Simulation summary

Compound & Symmetry & Method & Result \\
\hline
trigonal CsInThBr$_{6}$ & P$\bar{3}$1c & r2SCAN+rVV10 & electron occupation of the 5f subshell per thorium atom 0.6; mean energy of the filled thorium 5f states measured from the valence band edge -1.58 eV; electron occupation of the 4p subshell per bromine atom 5.4; mean energy of the filled bromine 4p states measured from the valence band edge -1.93 eV \\
tetragonal BaMgAu$_{2}$Sn & I$\bar{4}$m2 & r²SCAN & electron occupation of the 5p subshell per tin atom 3.6; centre of gravity of the occupied Sn 5p states with respect to the Fermi energy -2.69 eV \\
monoclinic Rb$_{4}$AcNp$_{3}$O$_{12}$ & C2/m & r2SCAN+U & electron occupation of the 6d subshell per neptunium atom 1.7; mean energy of the filled neptunium 6d states measured from the valence band edge -3.57 eV; electron occupation of the 5f subshell per neptunium atom 3.6; mean energy of the filled neptunium 5f states measured from the valence band edge -1.88 eV; electron occupation of the 2p subshell per oxygen atom 4.6; mean energy of the filled oxygen 2p states measured from the valence band edge -2.60 eV \\
orthorhombic Y$_{3}$HfP$_{4}$ & Cmmm & r²SCAN & electron occupation of the 4d subshell per yttrium atom 2.0; electron occupation of the 5d subshell per hafnium atom 2.8; electron occupation of the 3p subshell per phosphorus atom 3.9; centre of gravity of the occupied P 3p states with respect to the Fermi energy -3.22 eV \\
orthorhombic SrSbSe$_{3}$ & P2$_{1}$2$_{1}$2$_{1}$ & r2SCAN+rVV10 & electron occupation of the 5s subshell per antimony atom 1.9; mean energy of the filled antimony 5s states measured from the valence band edge -8.61 eV; electron occupation of the 5p subshell per antimony atom 2.5; electron occupation of the 4p subshell per selenium atom 4.7; mean energy of the filled selenium 4p states measured from the valence band edge -2.46 eV \\
cubic CaCu$_{4}$Ge & F$\bar{4}$3m & r²SCAN & electron occupation of the 3d subshell per copper atom 9.8; mean energy of the filled copper 3d states measured from the valence band edge -2.96 eV; electron occupation of the 4s subshell per germanium atom 1.7; mean energy of the filled germanium 4s states measured from the valence band edge -8.35 eV; electron occupation of the 4p subshell per germanium atom 3.6; mean energy of the filled germanium 4p states measured from the valence band edge -2.79 eV \\
RbNaN4 & I41/amd & r²SCAN & electron occupation of the 4p subshell per rubidium atom 6.0; centre of gravity of the occupied Rb 4p states with respect to the Fermi energy -13.09 eV; electron occupation of the 2p subshell per nitrogen atom 3.4; centre of gravity of the occupied N 2p states with respect to the Fermi energy -7.42 eV \\
trigonal Y$_{2}$MgAg$_{3}$ & P$\bar{3}$m1 & r²SCAN & electron occupation of the 4d subshell per yttrium atom 2.3; centre of gravity of the occupied Y 4d states with respect to the Fermi energy -1.94 eV; electron occupation of the 4d subshell per silver atom 9.8; centre of gravity of the occupied Ag 4d states with respect to the Fermi energy -5.22 eV \\